{"formula": "orthorhombic SnIBr (tin(II) bromide iodide)", "sg": "Pnma", "xc": "HSE06", "computed lowest direct bandgap [eV]": 3.07, "computed band gap in the presence of spin-orbit coupling [eV]": 2.90}
{"formula": "rhombohedral Cs4CaSn3Se9", "sg": "R3", "xc": "r2SCAN+rVV10", "computed lowest direct bandgap [eV]": 2.09, "computed band gap in the presence of spin-orbit coupling [eV]": 2.05}
{"formula": "rhombohedral TlCeS2", "sg": "R-3m", "xc": "HSE06", "computed lowest direct bandgap [eV]": 3.21}
{"formula": "Na3MoO4Cl", "sg": "P4/nmm", "case": "on the r2SCAN structure", "xc": "HSE06", "computed lowest direct bandgap [eV]": 5.91}